crystal, space group, case, theory, calculated band gap by G0W0 to which the spectrum is moved [eV]
NaSnTeI, Pmm2, "gap: G0W0, wavelength: 1064, thickness: 500", G0W0@r2SCAN, 0.70